DFT results

According to PBE, trigonal TaNbP2 (#156) has a unit cell volume of 78.55 Å³ and a number of formula units Z of 1.
At the r²SCAN level, orthorhombic MgThTe3 (#63) shows a cell volume of 616.0 Å³ and a number of formula units Z of 4.
According to PET-OMat-S (machine-learned potential), CuPt-ordered Ga2AsSb has a unit-cell volume (hexagonal axes) of 323.0 Å³ and a number of formula units Z of 3.
According to r2SCAN+D3(BJ), β-H2CdO2 has a unit cell volume (Z = 1) of 48.76 Å³.
According to PBEsol+U, hexagonal BaMgOS (#186) has a conventional cell volume of 176.3 Å³, a number of atoms in the cell of 8 and a volume per atom of 22.04 Å³.
According to GFN1-xTB (tight binding), monoclinic BiSe2 (#12) has a unit cell volume of 565.5 Å³, a number of atoms in the cell of 24 and a volume per atom of 23.56 Å³.
At the r²SCAN level, hexagonal Hf2Co12P7 (#174) shows a unit cell volume of 237.9 Å³ and a number of formula units Z of 1.
According to PBEsol, rhombohedral Mg2LaTaO6 (#146) has a unit cell volume (hexagonal axes, 30 atoms) of 357.9 Å³ and a volume per atom of 11.93 Å³.